Simulation summary

Task: estimate the rVV10 result for In9Ga3SbSe11 (P3) (far pair).
Answer: E_int of the pair (< 0 for attraction) -0.146 eV

Task: estimate the MACE-MPA-0 (machine-learned potential) result for an atomically thin sheet of Zr₆S₃Se₈Cl (pair in the close arrangement).
Answer: E_int of the pair (< 0 for attraction) 0.189 eV